Calculated properties

Compound  Symmetry  Method  DOS within ~0.2 eV of EF [states/eV per atom]
Ta4V3W  P4/mmm  PBEsol  1.432